1. AgIn6Sn (P-1, triclinic): r²SCAN volume of the conventional unit cell (8 atoms) 218.6 Å³, volume per atom 27.33 Å³
2. GeSnTe4 (I-4, tetragonal): r²SCAN (remark: doubtful: it relaxed to a cell whose proportions differ from the given one's by over 8%) volume of the conventional unit cell 456.9 Å³, number of formula units Z 2